First-principles data

Within r2SCAN, Y2Ni3PdSi4 (P-4m2) is found to have a colour CIELAB (L*) of 74, a colour CIELAB (a*) of 4, a colour CIELAB (b*) of 3 and a colour CIELAB (C*) of 5.